First-principles data

r2SCAN+rVV10 predicts that amorphous Ge0.21Te0.51Se0.28 (remark: a learned potential made the glass) has a vibrational entropy at 300 K of 5.51 k_B per atom and a zero-point energy of 22.4 meV/atom.
r²SCAN gives Au5Sn with Pd on 2 of 20 Au sites and Zn on 1 of 4 Sn sites a volume change on forming from the elements of -3.77 %, a heat of formation of -0.0959 eV/atom and an energy above competing phases of 0.0411 eV/atom.
PBEsol+DMFT predicts that HfNbNiSi3 (Amm2) has an electronic heat capacity coefficient γ of 7.926 mJ/(mol K²).
r²SCAN gives Cu2IrGa (P4/mmm) an energy above hull of 15 meV/atom, a cohesive energy of 4.65 eV/atom, a states at Fermi level of 0.25 per eV per atom, an unenhanced Sommerfeld coefficient of 2.32 mJ/(mol K²), a density of 12.62 g/cm³ and a formation energy with spin-orbit coupling of -0.204 eV/atom.
r²SCAN predicts that WPtAu (P4/nmm) has an energy above hull of 59 meV/atom, a cohesive energy of 5.81 eV/atom, a states at Fermi level of 0.41 per eV per atom, an unenhanced Sommerfeld coefficient of 2.94 mJ/(mol K²), a density of 19.68 g/cm³ and a formation energy with spin-orbit coupling of -0.099 eV/atom.
r2SCAN+rVV10 gives Cu2SnTe3 (Imm2) an energy above hull of 18 meV/atom, a cohesive energy of 3.36 eV/atom, a states at Fermi level of 0.07 per eV per atom, an unenhanced Sommerfeld coefficient of 0.96 mJ/(mol K²), a density of 6.16 g/cm³ and a formation energy with spin-orbit coupling of -0.145 eV/atom. As measured, Cu2SnTe3 (cubic, F-43m) has a density of 6.29 g/cm³ (calculated from X-ray cell). As measured, Cu2SnTe3 (phase not stated) has a formation enthalpy of -118.7 kJ/mol (298 K, EMF).
r²SCAN predicts that Hf2FePt9 (P4/mmm) has an energy above hull of 0.0 meV/atom, a cohesive energy of 6.58 eV/atom, a states at Fermi level of 0.34 per eV per atom, an unenhanced Sommerfeld coefficient of 9.6 mJ/(mol K²), a density of 19.21 g/cm³ and a formation energy with spin-orbit coupling of -0.843 eV/atom.
r2SCAN, harmonic predicts that dizirconium silicide (Zr2Si) (I4/mcm) has a ratio of the lowest phonon gap's upper edge to its lower (1 if there is no gap) by r2SCAN of 1.21, a zero-point energy by r2SCAN of 39.4 meV per atom and a vibrational entropy at 298 K by r2SCAN of 81.9 J/(mol K).